Computed values

Q: What does r2SCAN+rVV10 give for K4AgPu3S8 (C2/m, No. 12)?
A: The current spin polarisation P is 100 %.